First-principles data

tetragonal titanium molybdenum nitride (TiMoN) [P4/nmm, tetragonal] by r²SCAN → plasma frequency 4.84 eV, rms Fermi velocity 4.52 ×10⁵ m/s, resistivity times mean free path 10.4 ×10⁻¹⁶ Ω m², lowest plasma frequency 4.73 eV, highest plasma frequency 5.06 eV, resistivity times mean free path along best axis 9.06 ×10⁻¹⁶ Ω m²
monoclinic Sr-Au-Ga compound SrAu2Ga3 [C2/m, monoclinic] by r²SCAN → plasma frequency 4.76 eV, rms Fermi velocity 7.02 ×10⁵ m/s, resistivity times mean free path 16.1 ×10⁻¹⁶ Ω m², lowest plasma frequency 3.62 eV, highest plasma frequency 5.67 eV, resistivity times mean free path along best axis 11.8 ×10⁻¹⁶ Ω m²
trigonal La-Ir compound La2Ir [P-3m1, trigonal] by r2SCAN+rVV10 → plasma frequency 3.74 eV, rms Fermi velocity 4.82 ×10⁵ m/s, resistivity times mean free path 18.4 ×10⁻¹⁶ Ω m², lowest plasma frequency 3.72 eV, highest plasma frequency 3.76 eV, resistivity times mean free path along best axis 16.7 ×10⁻¹⁶ Ω m²
orthorhombic Y-Mg-Pt compound Y3Mg4Pt4 [Immm, orthorhombic] by r²SCAN → plasma frequency 3.66 eV, rms Fermi velocity 4.80 ×10⁵ m/s, resistivity times mean free path 19.0 ×10⁻¹⁶ Ω m², lowest plasma frequency 3.39 eV, highest plasma frequency 3.96 eV, resistivity times mean free path along best axis 16.5 ×10⁻¹⁶ Ω m²